C10H10AuClN2S2 (C2/c) was studied in r2SCAN+rVV10, where its energy above hull (E_hull) equals 188 meV atom⁻¹, its E_coh per atom equals 4.75 eV per atom, its calculated density equals 2.46 g/cc and its DFT+SOC formation energy equals -0.086 eV per atom.

monoclinic Tl₂Ce₂US₆ (C2/m) was studied in r2SCAN+rVV10, where its energy above hull (E_hull) equals 74 meV atom⁻¹, its E_coh per atom equals 5.11 eV per atom, its calculated density equals 5.66 g/cc and its DFT+SOC formation energy equals -1.643 eV per atom.